{"formula": "BiLu₃O₃", "sg": "C2/m, no. 12", "xc": "r2SCAN with spin–orbit coupling", "remark": "The undoped crystal's own electrons and holes change the coefficient by 10 μV/K or more up to 10¹⁸ per cm³ at 300 K, up to 10¹⁹ at 600 K and up to 10²⁰ at 900 K, and the second set's often at heavier doping and lower temperature too. Those values hang on the gap, and on giving electrons and holes the same relaxation time. r2SCAN usually makes a gap too narrow. HSE06 gives these bands a gap of 0.48 eV", "undoped electrical conductivity over relaxation time along the best-conducting direction at 300 K [×10¹⁸ per Ω m s]": 0.21, "undoped electrical conductivity over relaxation time along the best-conducting direction at 600 K [×10¹⁸ per Ω m s]": 6.2, "undoped electrical conductivity over relaxation time along the best-conducting direction at 900 K [×10¹⁸ per Ω m s]": 21, "undoped electrical conductivity over relaxation time along the second principal axis at 300 K [×10¹⁸ per Ω m s]": 0.018, "undoped electrical conductivity over relaxation time along the second principal axis at 600 K [×10¹⁸ per Ω m s]": 0.38, "undoped electrical conductivity over relaxation time along the second principal axis at 900 K [×10¹⁸ per Ω m s]": 1.1}
{"formula": "Nb₂Se₃(101̄)/NbTe₄(100) interface", "xc": "r2SCAN+rVV10", "work per unit area to separate the interface into two free surfaces [J/m^2]": 0.395, "shortest nearest-neighbour distance across the interface [angstrom]": 3.08, "contact potential difference V_CPD [eV]": -0.0326}
{"formula": "C₂₆H₃₁N₃O₆", "sg": "P1, no. 1", "xc": "hybrid DFT (HSE06)", "calculated VBM–CBM gap [eV]": 3.9}
{"formula": "Zn3CdS4", "sg": "P63mc", "xc": "mBEEF", "remark": "doubtful: it includes the strain energy of another functional's geometry", "mixing energy relative to CdS and ZnS in the P63mc structure [meV per atom]": 12.75}
{"formula": "amorphous SiO₂/largely crystalline HfO₂ with a mixed oxide layer of 50% B and 50% Ca at 10.9×10¹⁴ cations/cm²", "xc": "DFT (r2SCAN)", "remark": "a learned potential made the glass; this method failed its lab check", "ΔV_T [V]": -0.853, "increase in stack thickness [angstrom]": 3.084, "energy per cation with respect to the bulk crystalline oxide [eV]": -0.407}
{"formula": "NaK₂BP₂", "sg": "C2/m, no. 12", "xc": "r2SCAN+rVV10", "E_above_hull [meV per atom]": 0.0, "atomisation energy per atom [eV per atom]": 3.26, "density [g/cm3]": 1.81}
{"formula": "Ni₃Te₄", "sg": "C2/m, no. 12", "xc": "r2SCAN+rVV10", "density [g/cm3]": 8.12, "formation energy with respect to competing phases [meV per atom]": 19, "atomisation energy per atom [eV per atom]": 3.75, "electronic DOS g(E_F) [per eV per atom]": 0.53}
{"formula": "Ti3P-type Nb3Si", "sg": "P42/n", "xc": "DFT (r2SCAN)", "stiffness coefficient c11 [GPa]": 272, "stiffness coefficient c12 [GPa]": 179, "stiffness coefficient c13 [GPa]": 131, "stiffness coefficient c33 [GPa]": 290, "stiffness coefficient c44 [GPa]": 86.5, "stiffness coefficient c66 [GPa]": 95.8}
{"formula": "Cs₂NaMnC₆N₆", "sg": "P2₁/c, no. 14", "xc": "DFT (r2SCAN)", "per-axis rms displacement of Cs atoms from equilibrium at 0 K [angstrom]": 0.057, "per-axis rms displacement of Na atoms from equilibrium at 0 K [angstrom]": 0.070, "per-axis rms displacement of Mn atoms from equilibrium at 0 K [angstrom]": 0.048, "per-axis rms displacement of C atoms from equilibrium at 0 K [angstrom]": 0.073, "per-axis rms displacement of N atoms from equilibrium at 0 K [angstrom]": 0.090}
{"formula": "Mg6SnAl", "sg": "P4/mmm", "xc": "optB88-vdW", "remark": "doubtful: the k-mesh, or the interpolation on it, may be too coarse", "N(E) within ~0.2 eV of E_F [states/eV per atom]": 0.423}
{"formula": "VF₅", "sg": "Pnma, no. 62", "xc": "r2SCAN+rVV10", "ω_max [cm^-1]": 851, "highest zone-center longitudinal optical phonon frequency [cm^-1]": 851, "centroid of the phonon DOS [cm^-1]": 340, "Debye characteristic temperature from the first moment of the phonon spectrum [K]": 652, "maximum phonon gap [cm^-1]": 150, "zero-point energy correction [meV per atom]": 63.2}
{"formula": "Al4N3Sb", "sg": "Pmm2", "case": "on the lattice of Al4N3As", "xc": "hybrid DFT (HSE06)", "minimum optical phonon frequency ω_min at the Γ point (imaginary modes negative) [cm^-1]": 117.3}
{"formula": "ordered Ga₀.₅Al₁.₅O₃", "sg": "P1̄, no. 2", "case": "Hᵢ", "xc": "DD-RSH-CAM", "ε(1+/1−) − E_v [eV]": 5.74, "E_c − ε(1+/1−) [eV]": 2.06}
{"formula": "orthorhombic CaZrO3", "sg": "Pnma", "lab value": "density = 4.621 g/cm³ (perovskite type, X-ray cell volume)", "xc": "DFT (r2SCAN)", "E_above_hull [meV per atom]": 0.0, "atomisation energy per atom [eV per atom]": 6.85, "density [g/cm3]": 4.62}
{"formula": "Ba₇PdB₆O₁₈", "sg": "R3̄, no. 148", "case": "temperature: 300 K", "xc": "DFT (r2SCAN)", "third-order force as a percentage of the second-order force for classical thermal displacements": 14, "4ph percentage of the scattering rate of heat-carrying modes": 10, "off-diagonal contribution to lattice thermal conductivity in percent": 22}
{"formula": "Ta₂SrO₆", "sg": "P3̄1m, no. 162", "xc": "DFT (r2SCAN)", "remark": "has imaginary modes; without LO-TO splitting", "highest phonon wavenumber at q = 0 (without LO–TO splitting) [cm^-1]": 767}
{"formula": "Cd₅OS₄", "sg": "I4̄m2, no. 119", "case": "V_O, under the most favorable growth conditions for the defect", "xc": "r2SCAN with HSE06 band edges", "remark": "further charges may be stable", "formation energy in the +2 charge state with the Fermi level at the valence band maximum [eV]": -2.18, "formation energy in the 0 charge state with the Fermi level at the valence band maximum [eV]": 0.62}
{"formula": "MgAl₂O₄(110)/MnF₂(100) interface", "xc": "r2SCAN+rVV10", "work per unit area to separate the interface into two free surfaces [J/m^2]": 1.33, "shortest nearest-neighbour distance across the interface [angstrom]": 1.91, "interface dipole barrier [eV]": -0.244}
{"formula": "CsMgAuSe2", "sg": "Cmme", "xc": "r2SCAN+rVV10", "average volume per atom [Å3/atom]": 29}
{"formula": "IrSr₄Cl₃", "sg": "P2/c, no. 13", "xc": "r2SCAN+rVV10", "E_above_hull [meV per atom]": 98, "atomisation energy per atom [eV per atom]": 4.05, "density [g/cm3]": 4.47, "formation enthalpy with spin-orbit coupling [eV per atom]": -1.626}
{"formula": "Y₂La₂PTeSe₂", "sg": "Pm, no. 6", "case": "1:1 superlattice", "xc": "MACE-MPA-0 (machine-learned potential)", "average volume per atom [Å3/atom]": 27}
{"formula": "CeNF", "sg": "P4/nmm, no. 129", "case": "temperature: 600 K", "xc": "DFT (r2SCAN)", "frequency below which phonons contribute 50% of κ_L [cm^-1]": 115, "frequency below which phonons contribute 90% of κ_L [cm^-1]": 423}
{"formula": "Ag₀.₅Cu₁.₅CdGeS₄", "sg": "Pmn2₁, no. 31", "case": "random mixed crystal", "xc": "hybrid DFT (HSE06)", "calculated band gap in the presence of spin-orbit coupling [eV]": 1.61, "calculated band gap bowing parameter [eV]": 0.42}
{"formula": "MgSc₂Y", "sg": "P4/mmm, no. 123", "xc": "DFT (r2SCAN)", "yttrium electric field gradient (V_zz) [×10²¹ V/m²]": -2.55, "quadrupole asymmetry parameter for yttrium": 0.00, "scandium electric field gradient (V_zz) [×10²¹ V/m²]": 1.08, "quadrupole asymmetry parameter for scandium": 0.00, "magnitude of the Sc quadrupole coupling constant [MHz]": 5.75, "position of the highest-frequency peak in the scandium NQR spectrum [MHz]": 1.23}
{"formula": "VAlLiF₆", "sg": "P3̄1c, no. 163", "xc": "r2SCAN+U", "magnitude of the Al quadrupole coupling constant [MHz]": 1.40, "position of the highest-frequency peak in the aluminum NQR spectrum [MHz]": 0.421, "vanadium electric field gradient (V_zz) [×10²¹ V/m²]": 1.31, "quadrupole asymmetry parameter for vanadium": 0.00, "magnitude of the V quadrupole coupling constant [MHz]": 1.65, "position of the highest-frequency peak in the vanadium NQR spectrum [MHz]": 0.354}
{"formula": "PtRuMgSc", "sg": "F4̄3m, no. 216", "xc": "DFT (r2SCAN)", "Mg–Ru nearest-neighbor distance [angstrom]": 2.74, "Sc–Pt nearest-neighbor distance [angstrom]": 2.74, "Sc–Ru nearest-neighbor distance [angstrom]": 2.74}
{"formula": "AlMnLiF₆", "sg": "P3̄1c, no. 163", "lab value": "AlMnLiF6 (trigonal): density = 3.45 g/cm³ (X-ray density)", "xc": "r2SCAN+U", "E_above_hull [meV per atom]": 0.0, "density [g/cm3]": 3.53}
{"formula": "MgC₂", "sg": "P4₂/mnm, no. 136", "case": "Cu_Mg, substitution level 1/16", "xc": "DFT-PBEsol", "total spin magnetic moment of the cell [μ_B]": 1, "maximum atom-resolved spin moment [μ_B]": 0.454}
{"formula": "ordered Sr₀.₅Ca₀.₅Se(101̄7) slab", "sg": "R3̄m, no. 166", "case": "half a plane of Sr termination above Se, from the bulk band edges", "xc": "r2SCAN+rVV10", "CBM depth below vacuum [eV]": 1.9}
{"formula": "Co₃Mn", "sg": "Pmmn, no. 59", "xc": "DFT (r2SCAN)", "C_abs/V of a small sphere in water (400–700 nm) [μm²/μm³]": 13, "C_abs/V of a small sphere in water (700–1350 nm) [μm²/μm³]": 4.6}
{"formula": "Ni₂Fe₃Mn₂", "sg": "I4mm, no. 107", "case": "-1% isotropic strain within the (110) plane", "xc": "DFT-PBEsol", "remark": "doubtful", "average volume per atom [Å3/atom]": 10}
{"formula": "DyLiO₂", "sg": "Pnma, no. 62", "xc": "r2SCAN shifted to the HSE06 gap", "static refractive index n(0)": 1.84, "clamped-ion dielectric permittivity ε(∞)": 3.38, "optical constant n at 589 nm": 1.87, "double refraction at long wavelengths": 0.067, "birefringence at a wavelength of 589 nm": 0.072, "Abbe number (ν_d)": 46}